{"formula": "Ca2AsPO7", "sg": "Cm", "case": "holes", "xc": "HSE06 + SOC", "(S²σ/τ)_max at T = 300 K [×10¹⁰ W/(m K² s)]": 6.5, "(S²σ/τ)_max at T = 600 K [×10¹⁰ W/(m K² s)]": 8.2, "(S²σ/τ)_max at T = 900 K [×10¹⁰ W/(m K² s)]": 8.8}
{"formula": "MgSiAsP", "sg": "Cc, monoclinic", "case": "CB electrons", "xc": "r2SCAN + SOC", "(S²σ/τ)_max at T = 300 K [×10¹⁰ W/(m K² s)]": 5.9, "(S²σ/τ)_max at T = 600 K [×10¹⁰ W/(m K² s)]": 21, "(S²σ/τ)_max at T = 900 K [×10¹⁰ W/(m K² s)]": 41}
{"formula": "monoclinic Ga₂S₃", "sg": "Cc, monoclinic", "case": "CB electrons", "xc": "HSE06 + SOC", "(S²σ/τ)_max at T = 300 K [×10¹⁰ W/(m K² s)]": 7.8, "(S²σ/τ)_max at T = 600 K [×10¹⁰ W/(m K² s)]": 23, "(S²σ/τ)_max at T = 900 K [×10¹⁰ W/(m K² s)]": 40}
{"formula": "Ta₂NbO₇F", "sg": "Cmmm, orthorhombic", "case": "CB electrons", "xc": "HSE06 + SOC", "(S²σ/τ)_max at T = 300 K [×10¹⁰ W/(m K² s)]": 11, "(S²σ/τ)_max at T = 600 K [×10¹⁰ W/(m K² s)]": 29, "(S²σ/τ)_max at T = 900 K [×10¹⁰ W/(m K² s)]": 46}
{"formula": "rock-salt BaTe", "sg": "Fm-3m, cubic", "case": "hole-type charge carriers", "xc": "r2SCAN + SOC", "maximum S²σ/τ at 300 K for abs(S) ≥ 100 μV/K [×10¹⁰ W/(m K² s)]": 6.7, "maximum S²σ/τ at 600 K for abs(S) ≥ 100 μV/K [×10¹⁰ W/(m K² s)]": 26}
{"formula": "TiGeO4", "sg": "P21/c", "case": "holes", "xc": "r2SCAN + SOC", "(S²σ/τ)_max at T = 300 K [×10¹⁰ W/(m K² s)]": 5.4, "(S²σ/τ)_max at T = 600 K [×10¹⁰ W/(m K² s)]": 14, "(S²σ/τ)_max at T = 900 K [×10¹⁰ W/(m K² s)]": 25}
{"formula": "AgNbO₃", "sg": "Cmcm, orthorhombic", "case": "CB electrons", "xc": "r2SCAN + SOC", "(S²σ/τ)_max at T = 300 K [×10¹⁰ W/(m K² s)]": 22, "(S²σ/τ)_max at T = 600 K [×10¹⁰ W/(m K² s)]": 60, "(S²σ/τ)_max at T = 900 K [×10¹⁰ W/(m K² s)]": 96}
{"formula": "Zn(HSO₄)₂", "sg": "P2₁/c, monoclinic", "case": "hole-type charge carriers", "xc": "HSE06 + SOC", "(S²σ/τ)_max at T = 300 K [×10¹⁰ W/(m K² s)]": 6.1, "(S²σ/τ)_max at T = 600 K [×10¹⁰ W/(m K² s)]": 12, "(S²σ/τ)_max at T = 900 K [×10¹⁰ W/(m K² s)]": 14}
{"formula": "Zr3TiS8", "sg": "R-3m", "case": "holes", "xc": "HSE06 + SOC", "(S²σ/τ)_max at T = 300 K [×10¹⁰ W/(m K² s)]": 17, "(S²σ/τ)_max at T = 600 K [×10¹⁰ W/(m K² s)]": 42, "(S²σ/τ)_max at T = 900 K [×10¹⁰ W/(m K² s)]": 70}
{"formula": "BaCa(BO₃)F", "sg": "Cm, monoclinic", "case": "CB electrons", "xc": "HSE06 + SOC", "(S²σ/τ)_max at T = 300 K [×10¹⁰ W/(m K² s)]": 3.0, "(S²σ/τ)_max at T = 600 K [×10¹⁰ W/(m K² s)]": 8.3, "(S²σ/τ)_max at T = 900 K [×10¹⁰ W/(m K² s)]": 14}
{"formula": "Ag₂BeSnSe₄", "sg": "I-42m, tetragonal", "case": "hole-type charge carriers", "xc": "HSE06 + SOC", "maximum S²σ/τ at 300 K for abs(S) ≥ 100 μV/K [×10¹⁰ W/(m K² s)]": 12}
{"formula": "Ag2BeSnS4", "sg": "I-4", "case": "electrons", "xc": "r2SCAN + SOC", "(S²σ/τ)_max at T = 300 K [×10¹⁰ W/(m K² s)]": 1.8, "(S²σ/τ)_max at T = 600 K [×10¹⁰ W/(m K² s)]": 7.0, "(S²σ/τ)_max at T = 900 K [×10¹⁰ W/(m K² s)]": 13}